Computed values

DFT-r2SCAN predicts that a (210)-oriented surface of ZrAsP (Pnma, #62) has a vacuum work function of 4.24 eV.
r²SCAN+U and HSE06 predicts that GaFeMn₂O₆ (P1, #1) has a strongest infrared line wavenumber of 470 cm⁻¹, an integrated intensity of the strongest infrared absorption band of 1171 km/mol, an IR intensity summed over all modes of 8878 km/mol and a maximum polar-mode LO frequency ωLO of 727 cm⁻¹.
vdW-DF3-opt2 predicts that PtSSe (Pmn2₁, #31) has a V/N of 20.4 Å3/atom.
r²SCAN+rVV10 gives In₂Sr₃As₄ (Pnnm, #58) (300 K) a lattice heat conductivity of 2.2 W m-1 K-1, a monoisotopic lattice thermal conductivity of 2.2 W m-1 K-1, a lattice contribution to the thermal conductivity with 100 nm grains of 1.5 W m-1 K-1, a lattice thermal diffusivity of 1.5 mm²/s, a ρc_v of 1.40 MJ/(m³ K) and a specific-heat-weighted anharmonic phonon linewidth in percent of frequency of 1.4.
r²SCAN+rVV10 shifted to the HSE06 gap gives Na4VS4 (I-42m) a static refractive index n(0) of 1.92, a high-frequency dielectric constant of 3.70, a refractive index at 589 nm of 2.04, a long-wavelength Δn of 0.026, a birefringence at 589 nm of 0.057 and a photon energy at which the direct absorption coefficient reaches 1 μm⁻¹ of 2.85 eV.
DFT-r2SCAN gives RhNi₄Ti (P6/mmm, #191) a V/N of 11.8 Å3/atom.
DFT-r2SCAN predicts that Ru₆Ti₅Zr (Immm, #71) has an orbital-resolved DOS at EF for Zr 4d (eV⁻¹ per Zr atom) of 0.16, an orbital-resolved DOS at EF for Ti 3d (eV⁻¹ per Ti atom) of 0.22 and an orbital-resolved DOS at EF for Ru 4d (eV⁻¹ per Ru atom) of 0.12.
DFT (LDA) gives AlFe₂Ge (Fm3̄m, #225) a V/N of 11.0 Å3/atom.